DFT results

AgCdInS3 (space group C222) by r2SCAN+rVV10 -> B0 63 GPa
SrCaNi3 (space group P3m1) by r2SCAN+rVV10 -> B0 44 GPa
TiTa3C4 (space group Pm-3m) by r2SCAN meta-GGA -> B0 323 GPa
RhPdAs (space group P-62m) by r2SCAN meta-GGA -> B0 190 GPa
Sc2GeN (space group R-3m) by r2SCAN meta-GGA -> B0 130 GPa
ScMgAuIn (space group F-43m) by r2SCAN meta-GGA -> B0 83 GPa
HfNb2Fe9 (space group R-3m) by r2SCAN meta-GGA -> B0 169 GPa
PdTeIBr (space group P21/m) by rVV10 -> B0 29 GPa
ScMnCu4 (space group F-43m) by DFT-LDA -> B0 146 GPa
Be3SiB2 (space group Pnma) by r2SCAN meta-GGA -> B0 160 GPa
Y2VPt3Ge4 (space group P-4m2) by r2SCAN meta-GGA -> B0 137 GPa
AuAgZnIn (space group F-43m) by HSE12 -> B0 96 GPa
Co3Pt (space group I4/mmm) by r2SCAN meta-GGA -> B0 209 GPa
SrCd2Ge2 (space group I4/mmm) by r2SCAN meta-GGA -> B0 54 GPa
Mn6Ni16Si7 (space group Fm-3m) by r2SCAN meta-GGA -> B0 180 GPa
SrRhSb (space group P21/c) by r2SCAN+rVV10 -> B0 57 GPa
Ti2NbSi (space group Cmcm) by r2SCAN meta-GGA -> B0 157 GPa
MgHfZrAg (space group P4mm) by DFT (PBEsol) -> B0 83 GPa
alpha-NbO2 by r2SCAN meta-GGA -> B0 237 GPa; vs expt.: bulk modulus = 235.42 GPa (tetragonal, 296 K, adiabatic, Hill average from single-crystal constants, ultrasonic pulse)
Ba2MgPtO6 (space group Fm-3m) by r2SCAN meta-GGA -> B0 132 GPa
Ca12Al14O33 (space group I-4) by r2SCAN meta-GGA -> B0 105 GPa
Sr5Ge2Si (space group I4/mcm) by r2SCAN meta-GGA -> B0 33 GPa
Sc5Zr (space group P-62m) by r2SCAN meta-GGA -> B0 62 GPa
WRu5 (space group P-62m) by r2SCAN meta-GGA -> B0 336 GPa